DFT results

r2SCAN gives Na2CeP2 (P-3m1, no. 164) an average partial charge on sodium by Bader partitioning of 0.79 e, an average partial charge on cerium by Bader partitioning of 1.73 e and an average partial charge on phosphorus by Bader partitioning of -1.66 e.
r2SCAN+rVV10 gives NbRh8 (I4/mmm, no. 139) a formation energy of -0.24 eV atom⁻¹.
r2SCAN gives OsSi2 (C2/m) a second-order elastic constant C44 of 155 GPa, a second-order elastic constant C55 of 154 GPa, a second-order elastic constant C66 of 126 GPa, a second-order elastic constant C15 of 5.8 GPa, a second-order elastic constant C25 of 17.5 GPa and a second-order elastic constant C35 of -11.1 GPa.
r2SCAN+U+rVV10 gives Mn3In2F8 (C2/m, no. 12) a vib. free energy (50 K) of 37 meV/atom, a vib. free energy (100 K) of 33 meV/atom, a vib. free energy (200 K) of 15 meV/atom, a vib. free energy (298 K) of -14 meV/atom, a vib. free energy (600 K) of -142 meV/atom and a vib. free energy (1000 K) of -372 meV/atom.
r2SCAN shifted to the HSE06 gap + SOC gives InI2Br (P1, no. 1) a n∞ of 2.21, an optical dielectric constant of 4.91, a RI at 589 nm of 2.38, a static electronic birefringence of 0.065, a birefringence at 589 nm of 0.083 and a direct optical absorption onset E_onset at 1 μm⁻¹ of 2.63 eV.
r2SCAN predicts that TiRhPdAu (Pmmm, no. 47) has an avg. Bader vol. (Ti) of 9.5 Å3, an avg. Bader vol. (Rh) of 16.6 Å3, an avg. Bader vol. (Pd) of 15.9 Å3 and an avg. Bader vol. (Au) of 18.2 Å3.
r2SCAN gives DyAsTe (Pnma) a density of states effective mass for electrons of 0.32 m_0, a Nc at 300 K of 4.5e+18 cm^-3, an energy difference between the first and second conduction bands of 0.00 eV, an effective mass (holes) of 0.36 m_0, a hole DOS mass mdh of 1.3 m_0 and a valence band effective density of states Nv at 300 K of 3.6e+19 cm^-3.
r2SCAN predicts that LuOs2Si2 (I4/mmm) has a V/N of 16.3 Å^3/atom.
r2SCAN+U gives CsCuRu2O8 (R-3, no. 148) a magnetization M of 0.17 μB/atom.
AM05 predicts that a W substitutional on Ti (W_Ti) (site 4 of 5) in Ti5VC2N4 (Cm, no. 8) (1 out of 15) (remark: doubtful: it includes the strain energy of another functional's geometry) has a substitution energy of 3.38 eV.
HSE06 predicts that HfTa2V3C6 (P4mm, no. 99) has an average DOS within approximately ±0.4 eV of the Fermi level of 0.407 states/eV per atom.
r2SCAN + SOC gives Ca3W2N6 (I4/mmm, no. 139) (remark: The undoped crystal's own electrons and holes change the coefficient by 10 μV/K or more up to 10²¹ per cm³ at 300 K, up to 10²¹ at 600 K and up to 10²¹ at 900 K, and the second set's often at heavier doping and lower temperature too. Those values hang on the overlap, and on giving electrons and holes the same relaxation time. r2SCAN can close a real gap. HSE06 gives these bands no gap) an undoped thermopower at 300 K with ∇T along a of 3 uV/K, an undoped thermopower at 600 K with ∇T along a of 5 uV/K, an undoped thermopower at 900 K with ∇T along a of 5 uV/K and a thermoelectric power of the undoped crystal parallel to the c axis at 900 K of -43 uV/K.
r2SCAN+rVV10 gives the (100) surface of Cu8Si (I4/mmm) an electron work function of 4.79 eV.
r2SCAN+rVV10 predicts that ZnCl2 (P4_2/nmc, no. 137) has a second-order elastic constant C11 of 63.6 GPa, a second-order elastic constant C12 of 3.0 GPa, a second-order elastic constant C13 of 14.2 GPa, a second-order elastic constant C33 of 20.7 GPa, a second-order elastic constant C44 of 11.0 GPa and a second-order elastic constant C66 of 4.3 GPa.
r2SCAN gives CsGeO6I (P312, no. 149) a lowest optical phonon frequency at Γ (imaginary shown as negative) of 53.73 cm⁻¹, an average ε∞ of 2.904, a directionally averaged long-wavelength refractive index of 1.704 and a linear birefringence (e-ray index minus o-ray index) of -0.182.
r2SCAN+SOC predicts that BaPt4Cd (F-43m, no. 216) (biaxially strained by -2% in the (001) plane) has a V/N of 19.2 Å^3/atom.